Computed values

* La2FeZnN in P4/mmm: r2SCAN per-atom electron population of the occupied La(5d) states 2.3, mean energy of the filled lanthanum 5d states measured from the Fermi level -2.00 eV, per-atom electron population of the occupied La(4f) states 0.2, mean energy of the filled lanthanum 4f states measured from the Fermi level -1.71 eV, per-atom electron population of the occupied Fe(3d) states 6.5, mean energy of the filled iron 3d states measured from the Fermi level -2.78 eV
* Cu1 Mg3 Ru2 Sn3 in P-62m, no. 189: r2SCAN nearest-neighbour Mg–Cu distance 2.60 Å, nearest-neighbour Mg–Ru distance 2.73 Å, nearest-neighbour Cu–Sn distance 2.82 Å
* Cu2 Hf1 Se3 in C2/m, no. 12, Cu-on-Hf antisite defect (CuHf), defect formation energy minimized over growth conditions: r2SCAN with HSE06 band edges charge-state -2 formation energy (E_F at the VB maximum) 2.29 eV, charge-state -3 formation energy (E_F at the VB maximum) 3.65 eV
* Ta3 W1 in Immm, no. 71: r2SCAN (remark: without LO-TO splitting) highest Γ-point phonon frequency 183 cm⁻¹
* Ba1 Pd1 Sr3 in Cmmm, no. 65: r2SCAN+rVV10 plasma frequency ω_p 1.65 eV, root-mean-square Fermi velocity 2.56 ×10⁵ m/s, ρλ 53.3 ×10⁻¹⁶ Ω m², ω_p,min 1.48 eV, ω_p,max 1.90 eV, ρλ along the most favorable axis 41.0 ×10⁻¹⁶ Ω m²
* Au1 S4 Ta2 in Imm2, no. 44: r2SCAN electric field gradient (EFG) V_zz at tantalum nuclei -13.3 ×10²¹ V/m², (V_xx − V_yy)/V_zz at the Ta site 0.16, absolute value of eQV_zz/h at the tantalum nucleus 1020 MHz, highest Ta NQR frequency 218 MHz
* Co1 Cu2 O5 Sb1 in C2/m, no. 12: r2SCAN+U+rVV10 density 6.13 g/cm³
* copper(II) metasilicate (CuSiO3) in Pmma, no. 51: PBEsol+U ε_∞ 3.42, refractive index (RI) 1.85, double refraction 0.220, optical reflectivity at photon energies below E_g 0.089, electronic polarizability 6.23 Å³ per formula unit, max. polar LO freq. 1055 cm⁻¹
* D019 Fe3Ga in P63/mmc, no. 194, up-up-down spin configuration: PBEsol spin polarization near E_F 5.18 %, energy relative to the FM-initialized state 198.1 meV per Fe atom
* Al1 Gd3 Ni1 S7 in P63, no. 173: r2SCAN electric field gradient (EFG) V_zz at gadolinium nuclei -11.7 ×10²¹ V/m², (V_xx − V_yy)/V_zz at the Gd site 0.36, absolute value of eQV_zz/h at the gadolinium nucleus 358 MHz, highest Gd NQR frequency 183 MHz, electric field gradient (EFG) V_zz at nickel nuclei 1.25 ×10²¹ V/m², (V_xx − V_yy)/V_zz at the Ni site 0.02
* Cd2 Cl7 Tl3 in Pbam, no. 55: r2SCAN+rVV10 per-atom electron population of the occupied Tl(6s) states 2.0, DOS-weighted average of E − E_VBM over occupied Tl 6s states -3.07 eV, per-atom electron population of the occupied Tl(6p) states 0.8, per-atom electron population of the occupied Cd(4d) states 10, DOS-weighted average of E − E_VBM over occupied Cd 4d states -7.63 eV, per-atom electron population of the occupied Cl(3p) states 5.5
* Al6 Ca1 Ni1 in P4/mmm, no. 123: r2SCAN avg. Bader vol. (Ca) 14.5 Å^3, avg. Bader vol. (Ni) 28.8 Å^3
* Ba3 Fe2 O9 Pb1 in P-3m1, no. 164: r2SCAN mean atomic volume 13.3 Å^3/atom
* Al2 Sn1 Ti5 in I4/mcm, no. 140: r2SCAN average Ti Bader charge 0.83 e, average Al Bader charge -1.17 e, average Sn Bader charge -1.82 e
* Mo (110) (Im-3m)/Tl2O (0001) (R-3m): r2SCAN+rVV10 (remark: this method failed a lab check: work of separation) work of separation 1.47 J m⁻²
* zinc aluminum selenide (ZnAl2Se4) in I-4, no. 82, conduction-band electrons: HSE06 + SOC S (600 K, doping 1e+18 cm⁻³) -391 μV/K, S (600 K, doping 1e+19 cm⁻³) -204 μV/K, S (600 K, doping 1e+20 cm⁻³) -86 μV/K